compound, method, remark, optical dielectric constant, static dielectric constant (electronic + ionic)
non-crystalline Al0.56Zr0.39Ti0.05O1.72, r²SCAN+rVV10, a learned potential made the glass, 3.75, 15.1